First-principles data

Ca4AgAu5 [P4/mmm] by r2SCAN → principal component of the electric field gradient at the silver site 6.31 ×10²¹ V/m², EFG asymmetry parameter η at the Ag site 0.00
spinel CdCr2S4 by MS2 → ΔHf -0.94 eV per atom
β-Ga2O3 [C2/m], F on O's site next to Zn on Ga's site by HSE06 → μ_spin(q = +1) 1 μ_B, μ_spin(q = 0) 0 μ_B
ZnBeS2 [P-4m2], holes by r2SCAN + spin-orbit coupling → thermopower at room temperature for a doping level of 1e+18 cm⁻³ 528 μV/K, thermopower at room temperature for a doping level of 1e+19 cm⁻³ 334 μV/K, thermopower at room temperature for a doping level of 1e+20 cm⁻³ 158 μV/K, thermopower at room temperature for a doping level of 1e+21 cm⁻³ 54 μV/K
Bi2 Cs2 Lu1 Na1 [Ibam] by r2SCAN+rVV10 → principal component of the electric field gradient at the cesium site -0.84 ×10²¹ V/m², EFG asymmetry parameter η at the Cs site 0.39, magnitude of the Cs quadrupole coupling constant 0.069 MHz, highest Cs NQR frequency 0.015 MHz, principal component of the electric field gradient at the sodium site -0.69 ×10²¹ V/m², EFG asymmetry parameter η at the Na site 0.95
N4 Sb1 Sc1 Zn2 [Pm] by r2SCAN+rVV10 → calculated band gap Eg 0.49 eV
InGaP2(100) [zincblende (110)]/CuAlSe2(110) interface by r2SCAN+rVV10 with HSE06 band edges → valence band offset Ev(InGaP2) − Ev(CuAlSe2) 0.30 eV, conduction band offset Ec(InGaP2) − Ec(CuAlSe2) -0.23 eV
Al3 Ge2 O14 Sb1 Sr3 [P321], W_Sb center by r2SCAN with HSE06 band edges → zero-phonon transition energy for hole capture by the q = 0 defect 4.10 eV, reorganisation energy λ for hole capture by a centre of charge 0 1.16 eV, mean energy of the phonons coupled to hole capture by a centre of charge 0 86 meV, Huang–Rhys factor (lower bound) for hole capture in the 0 charge state 13.5, free-to-bound emission peak (radiative hole capture, initial q = 0) 2.94 eV
AgCu(NH3)4(SCN)3 [C2/m] by r2SCAN+rVV10 → principal component of the electric field gradient at the silver site 2.64 ×10²¹ V/m², EFG asymmetry parameter η at the Ag site 0.84, principal component of the electric field gradient at the copper site -6.72 ×10²¹ V/m², EFG asymmetry parameter η at the Cu site 0.09, magnitude of the Cu quadrupole coupling constant 35.7 MHz, highest Cu NQR frequency 17.9 MHz
Cu2 S4 Si1 Zn1 [Pc], ε_biax = -1.2% in the (100) plane by PBEsol → static dielectric constant 9.6
Cu2 H4 Na1 Rb1 [F-43m] by HSE06 → calculated band gap Eg 2.58 eV
Cr1 Mn2 Te6 [C2/m] by MACE-MPA-0 (machine-learned potential) (remark: doubtful: it includes the strain energy of another functional's geometry) → ΔHf -0.25 eV per atom
Rh2Sb/3C-SiC(110) stack by r2SCAN → specific interfacial energy 1.12 J m-2
Cs1 Te3 Tm1 Zn1 [Cmcm], at a temperature of 300 K by r2SCAN+rVV10 → median heat-carrier speed in the least thermally conductive direction 0.72 km/s, median relaxation time τ of the heat carriers in the most thermally resistive direction 15 ps
P41212 SiO2(101) on I4/mmm Sr4As2O(101), fit 2 by r2SCAN+rVV10 → shortest film–substrate distance 1.60 Å
LiPuO2 [P21/c] by HSE06 → calculated band gap Eg 2.24 eV
Nb3 O24 P6 Sc1 [R3], at a temperature of 300 K by r2SCAN → ω at 50% κph accumulation 58 cm-1
Mg2 Ni1 [I4/mcm] by BEEF-vdW (remark: without LO-TO splitting) → highest optical phonon frequency at Γ 278 cm-1
Ba5P4 [Cmce], holes by r2SCAN + spin-orbit coupling (remark: The undoped crystal's own electrons and holes change the coefficient by 10 μV/K or more up to 10¹⁸ per cm³ at 900 K, and the second set's often at heavier doping and lower temperature too. Those values hang on the gap, and on giving electrons and holes the same relaxation time. r2SCAN usually makes a gap too narrow. HSE06 gives these bands a gap of 1.52 eV) → thermopower at room temperature for a doping level of 1e+18 cm⁻³ 524 μV/K, thermopower at room temperature for a doping level of 1e+19 cm⁻³ 329 μV/K, thermopower at room temperature for a doping level of 1e+20 cm⁻³ 157 μV/K, thermopower at room temperature for a doping level of 1e+21 cm⁻³ 59 μV/K
CsLiO8BrCl [R3m] by r2SCAN → atomic volume 15.5 Å³ per atom
B2 Mn5 Si1 [I4/mcm] by r2SCAN+DMFT at 600 K with a fixed double counting → smaller of the magnetic-ion shares of the valence and conduction band edge states in DMFT, taken as 0 when no gap exists or a wide band sets it 0.00 %, DMFT lasting moment m averaged over the Mn sites 0.95 μ_B
C2 La2 Te1 [C2/c] by r2SCAN → atomic volume 24.0 Å³ per atom
P63mc AlN(11-20) on P-4m2 Si3Ge(112) [diamond structure (110)] by r2SCAN+rVV10 with HSE06 band edges → valence band offset Ev(AlN) − Ev(Si3Ge) -3.06 eV, conduction band offset Ec(AlN) − Ec(Si3Ge) 1.76 eV
cubic La(111)/Ba3P14(010) interface by r2SCAN+rVV10 with HSE06 band edges (remark: this method failed a lab check: a barrier's change between two metals on one substrate) → barrier height ΦBn 0.93 eV, barrier height ΦBp 1.51 eV
CuGaSe2(110)/GaAs(110) interface by r2SCAN+rVV10 with dielectric-dependent hybrid r2SCAN band edges → valence band offset Ev(CuGaSe2) − Ev(GaAs) -0.15 eV
ZnSnSb2(100)/AgI(100) junction, lattice match 2 by r2SCAN+rVV10 → work of separation 0.68 J m-2, shortest cross-interface distance d_min 2.66 Å
Ag2PuI6 [R3] by r2SCAN+rVV10 → avg. Bader charge (Ag) 0.40 e, avg. Bader charge (Pu) 1.80 e, avg. Bader charge (I) -0.43 e
MgSn2F6 [P21/c], electrons by HSE06 + spin-orbit coupling → thermopower at 600 K for a doping level of 1e+18 cm⁻³ -661 μV/K, thermopower at 600 K for a doping level of 1e+19 cm⁻³ -464 μV/K, thermopower at 600 K for a doping level of 1e+20 cm⁻³ -271 μV/K, thermopower at 600 K for a doping level of 1e+21 cm⁻³ -106 μV/K
Cs1 Ir1 O8 P2 [C2/m] by r2SCAN shifted to the HSE06 gap → calculated absorption edge offset above Eg 0.02 eV, energy at which direct absorption first reaches 10 per micrometre 1.57 eV, ideal solar cell efficiency for a 0.5 μm thick absorber with direct absorption only 31.0 %
Cs2 Lu2 S1 Sb2 [I4/mmm] by r2SCAN+rVV10 → shortest Lu–S bond length 2.55 Å, shortest Lu–Sb bond length 3.21 Å, shortest Cs–S bond length 3.52 Å
CuSc3As2Te2 [P-4m2] by HSE06 → lowest ω_opt(Γ) (< 0 if imaginary) 33.86 cm-1
Zr5AlPb2 [I4/mcm], (101) surface, 9.9 Å film by HSE06 → calculated band gap Eg 0.00 eV